Simulation summary

Q: What does r²SCAN give for monoclinic Cu$_{2}$HgSiSe$_{2}$S$_{2}$ in No. 5 (remark: signs depend on the cell's orientation)?
A: The piezoelectric strain coefficient (d34) is -5.1 pC/N and the piezoelectric strain coefficient (d36) is -11.1 pC/N.